Computed values

crystal & space group & theory & remark & result \\
\hline
CoGe$_{2}$ & Fm-3m, cubic & HSE06 hybrid DFT & - & unit-cell volume 173.3 Å³; number of formula units Z 4 \\
NaAu2N & P4/mmm & GGA-PBEsol & - & unit cell volume (4 atoms) 83.75 Å³ \\
Cu$_{2}$O & Imma, orthorhombic & GGA-PBEsol & - & unit cell volume 150.2 Å³; number of atoms in the cell 12 \\
SrCaO2 & P-6m2 & MACE-MPA-0 (machine-learned potential) & - & cell volume 63.71 Å³; number of formula units Z 1 \\
Ca2TiSiO6 & P4/mmm & LAK & - & volume of the unit cell 105.0 Å³; number of formula units Z 1 \\
Nb$_{3}$KO$_{8}$ & Cmcm, orthorhombic & revPBE+D3 & - & volume of the conventional unit cell 733.0 Å³; number of formula units Z 4; volume per atom 15.27 Å³ \\
BAs & P-6m2, hexagonal & r2SCAN+rVV10 & - & cell volume 74.27 Å³; number of atoms in the cell 4 \\
Y$_{4}$GeBiSe$_{2}$ & Imma, orthorhombic & r2SCAN meta-GGA & - & cell volume V (Z = 4) 846.3 Å³ \\
VRu$_{2}$Si & Fm-3m, cubic & rev-vdW-DF2 & - & volume of the conventional unit cell (Z = 4) 206.2 Å³; volume per atom 12.89 Å³ \\
Rb$_{2}$HOCl & P2$_{1}$/m, monoclinic & r2SCAN meta-GGA & - & unit cell volume (10 atoms) 241.4 Å³ \\
MoW$_{2}$Nb$_{2}$Ta & Amm2, orthorhombic & GGA-PBEsol & - & unit cell volume (12 atoms) 197.0 Å³ \\
Ho4Zr3O12 & P-1 & r2SCAN meta-GGA & - & unit cell volume 248.7 Å³; number of atoms in the cell 19; volume per atom 13.09 Å³ \\
Al$_{4}$CuAg & R-3m, rhombohedral & GGA-PBEsol & - & cell volume V (hexagonal axes) 305.1 Å³; number of atoms in the cell 18; volume per atom 16.95 Å³ \\
Mg2YAs2 & P-3m1 & HSE06 hybrid DFT & - & unit cell volume (Z = 1) 110.9 Å³; volume per atom 22.18 Å³ \\
zinc-blende VN & - & GGA-PBE & not the ground state & volume of the conventional unit cell (8 atoms) 87.60 Å³ \\
Lu$_{4}$Se$_{3}$S & Pm-3m, cubic & PET-OMat-S (machine-learned potential) & - & conventional cell volume 173.1 Å³; number of formula units Z 1 \\
AlAsO4 & Cmmm & r2SCAN meta-GGA & - & unit-cell volume (12 atoms) 107.4 Å³; volume per atom 8.950 Å³ \\
Sc5VRu6 & Cmmm & r2SCAN meta-GGA & - & unit-cell volume 377.3 Å³; number of formula units Z 2 \\
Y2Ni21B6 & Fm-3m & r2SCAN meta-GGA & - & unit-cell volume (Z = 4) 1186 Å³ \\
AlNaSe$_{2}$ & P-3m1, trigonal & GGA-PBEsol & - & unit-cell volume 83.28 Å³; number of atoms in the cell 4 \\
SnC & R3m & r2SCAN meta-GGA & - & unit-cell volume (hexagonal axes, 42 atoms) 675.1 Å³; volume per atom 16.07 Å³ \\
ordered LiMg$_{0.5}$Cd$_{0.5}$P & P-4m2, tetragonal & MACE-MPA-0+D3(BJ) (machine-learned potential) & - & conventional cell volume 105.8 Å³; number of atoms in the cell 6; volume per atom 17.63 Å³ \\
HfLuRbO$_{4}$ & P2/m, monoclinic & HSEsol & - & volume of the conventional unit cell (Z = 2) 192.9 Å³ \\
SbGaN$_{2}$ & P-3m1, trigonal & GGA-PBEsol & - & volume of the unit cell 158.8 Å³; number of atoms in the cell 12; volume per atom 13.23 Å³ \\